Computed values

Ca$_{2}$LiO$_{2}$Br in #166
functional: AFQMC
cohesive energy per atom: 4.616 eV atom⁻¹

TeOSe in P21/m
functional: AFQMC
cohesive energy per atom: 3.008 eV atom⁻¹

zinc-blende beryllium monoxide
functional: AFQMC
cohesive energy per atom: 6.166 eV atom⁻¹
experiment: BeO (P63mc): cohesive energy 6.12 eV per atom (heats of formation)

In2GeO2N2 in Imma
functional: r2SCAN+rVV10
cohesive energy per atom: 4.42 eV atom⁻¹